First-principles data

According to r2SCAN meta-GGA, CoIr$_5$Ga$_6$ (space group Cmmm) has a states at Fermi level with spin-orbit coupling of 0.25 per eV per atom.
According to r2SCAN meta-GGA, a neutral Au-on-Ag antisite defect (site 1 of 2) in Au$_{12}$Ag$_3$Ga (space group P4/mmm) (32-atom supercell) has a density of states within about 0.4 eV of the Fermi level of 0.303 states/eV per atom.
According to SG4, ordered Mg$_{0.5}$Hg$_{0.5}$Se (space group R$\bar{3}$m) has a volume of 27.8 Å³/atom.
According to r2SCAN meta-GGA, MgFe$_2$ (space group P6$_3$/mmc) has a net magnetic moment of 1.65 μB/atom.
At the r2SCAN meta-GGA level, Li$_4$MnCr$_3$O$_8$ (space group C2/m) shows a mean spins with what they induce (Mn) of 3.93 μB.
According to r2SCAN meta-GGA, the (10-11) surface of GdCuO2 (space group P63/mmc) (ending in half a plane of Gd over O) has a filled surface states above valence top of 0.18 eV, an empty surface states below conduction bottom of 0.99 eV and a tensile surface stress averaged over directions of 0.0 N/m.
At the r2SCAN meta-GGA level, Ni6Zn5In (space group Immm) shows a states at the Fermi level per eV per atom of its element (Ni 3d) of 0.34, a states at the Fermi level per eV per atom of its element (Zn 3d) of 0.010, a states at the Fermi level per eV per atom of its element (In 5s) of 0.048 and a states at the Fermi level per eV per atom of its element (In 5p) of 0.35.
At the r²SCAN+rVV10 with HSE06 band edges level, the Fm$\bar{3}$m RbCl(110)/Fd$\bar{3}$m Si(110) heterojunction, fit 2 shows a valence offset (film less substrate) of -4.02 eV and a conduction offset (film less substrate) of 1.16 eV.
According to r²SCAN shifted to the HSE06 gap, Tl$_2$BaP$_4$O$_{12}$ (space group I$\bar{4}$) has an onset of direct absorption at 1 per μm of 5.97 eV, a calculated onset above band gap of 0.36 eV, an onset of direct absorption at 10 per μm of 6.02 eV, a direct absorption at 589 nm of 0.00 per μm and an efficiency of an ideal solar cell 0.5 μm thick by direct absorption of 0.0 %.
At the r2SCAN meta-GGA level, the CdS(0001)–Ni$_2$Ge interface shows an interface energy of 1.04 J/m².
According to r2SCAN meta-GGA, RuRhZnGe (space group F$\bar{4}$3m) has a permittivity at 633 nm (ε1) of 6.3 and a permittivity at 633 nm (ε2) of 15.
According to r²SCAN+rVV10, the 121Sb Mössbauer spectrum of BaAu$_2$BiSb (space group P2$_1$/m) has an isomer shift against InSb (Sb) of -1.75 mm/s, a quadrupole coupling (Sb) of 9.60 mm/s, a field gradient Vzz (Sb) of -21.9 ×10²¹ V/m² and a field gradient's asymmetry (Sb) of 0.37.
At the r2SCAN meta-GGA level, Sr4CaSi3 (space group I4/mcm) shows a resistivity times mean free path along worst axis of 702 ×10⁻¹⁶ Ω m².
According to r2SCAN meta-GGA, MgZr$_6$Sn (space group P$\bar{6}$m2) has a density of states within about 0.4 eV of the Fermi level of 0.845 states/eV per atom.
At the r2SCAN meta-GGA level, the (130) surface plane of SrCu$_5$P$_3$ (space group Cmcm) shows a surface energy of 0.82 J/m2.
At the r2SCAN meta-GGA level, Pt$_6$BBi$_2$ (space group C2/m) shows an absorption of a small sphere in water (400 to 700 nm) of 11 μm²/μm³ and an absorption of a small sphere in water (700 to 1350 nm) of 3.8 μm²/μm³.